{"compound": "Mn2Au", "space_group": "I4/mmm", "method": "r²SCAN", "remark": "without LO-TO splitting", "highest zone-center phonon frequency [cm-1]": 220}
{"compound": "YTixV1−xO3 (x = 0.25)", "space_group": "Pnma", "system": "random-alloy phase", "method": "r2SCAN+U", "mean sizes of spin moments in atomic spheres (Ti) [μB]": 0.11, "mean sizes of spin moments in atomic spheres (V) [μB]": 1.70}
{"compound": "LaRhAuSn2", "space_group": "P4/nmm", "method": "r²SCAN", "states at Fermi level with spin-orbit coupling [per eV per atom]": 0.48}
{"compound": "K3(CO3)F (10-14) surface", "space_group": "R-3c", "system": "K termination above O", "method": "r²SCAN", "tensile surface stress averaged over directions [N/m]": 0.1}
{"compound": "Mg3Pd7P2", "space_group": "Cmmm", "method": "r²SCAN", "states at the Fermi level [per eV per atom]": 0.35}
{"compound": "guyanaite (CrO(OH))", "space_group": "Pmn2_1", "system": "for T = 300 K", "method": "r2SCAN+U", "frequency below which heat is carried (50%) [cm-1]": 137, "frequency below which heat is carried (90%) [cm-1]": 238}
{"compound": "Si13As9", "space_group": "P2/m", "method": "HSE06", "calculated least direct gap [eV]": 1.06}
{"compound": "Ca2La2O2S3", "space_group": "C2/m", "method": "vdW-DF", "calculated smallest direct gap [eV]": 2.448}